According to r²SCAN, Ga7BN8 (Cm) (at 300 K) has a cubic anharmonicity of the forces at classical thermal amplitudes as a percentage of the harmonic term of 13 and a percentage contribution of four-phonon processes to the scattering of heat-carrying phonons of 2.
At the r²SCAN level, Ba2Sr3Ge4 (P21/c) shows a magnetic moment on the barium atom of 0.05 μB.
At the r²SCAN level, intermetallic Ba2AuGa (P21/m) shows an interband imaginary permittivity ε″ at 3 eV of 6.2 and an interband imaginary permittivity ε″ at 5 eV of 5.6.
According to r2SCAN+rVV10 shifted to the HSE06 gap, the potassium lithium lead selenide KLiPbSe2 (C2/m) has a long-wavelength refractive index of 2.39, an ε∞ of 5.70, an index of refraction at 589 nm of 2.65, a Δn (long-wavelength limit) of 0.094, an optical birefringence at 589 nm of 0.167 and a direct-transition absorption onset at α = 1 × 10⁴ cm⁻¹ of 2.27 eV.
According to r²SCAN, YGeSbO5 (Pbca) has a hole effective mass along the b axis of 2.6 m0, a c-axis hole effective mass of 3.5 m0 and a m*h,a of 12 m0.
At the r²SCAN level, intermetallic WNi9Sn2 (P4/mmm) shows a mean net atomic charge of W from Bader analysis of 0.83 e, a mean net atomic charge of Ni from Bader analysis of -0.21 e and a mean net atomic charge of Sn from Bader analysis of 0.52 e.
At the PBE+D3 level, CaCuP2O7 (P21/c) shows an ε∞ of 3.59.
According to r2SCAN with HSE06 band edges, Li(Mg) in MgTi2O2(PO4)2 (P21/c) (defect formation energy minimized over growth conditions) (remark: further charges may be stable) has a formation energy E_f of the defect with charge 0 for a Fermi level at the top of the valence band of 1.90 eV and a formation energy E_f of the defect with charge -1 for a Fermi level at the top of the valence band of 3.13 eV.
At the r2SCAN+rVV10 level, the cobalt rhodium telluride Co5RhTe12 (C2/m) shows a mean Bader basin volume V_Bader of Co of 12.0 Å^3, a mean Bader basin volume V_Bader of Rh of 17.4 Å^3 and a mean Bader basin volume V_Bader of Te of 28.6 Å^3.
According to r²SCAN, Cu12Sb3AsS16 (011) (Amm2) (Cu6Sb2-terminated, with S beneath and, on the other side, terminated by 6 S, with 2 S beneath) has a mean E_surf of 0.34 J m-2 and an average tensile surface stress (τ11 + τ22)/2 of 0.5 N/m.
At the r²SCAN level, intermetallic Y3NiAl2 (Pnma) shows a calculated Eg of 0.00 eV.
According to r2SCAN+rVV10, intermetallic MgTi5 (11-20) (P-6m2) (slab thickness = 8.8 Å) has a calculated Eg of 0.00 eV.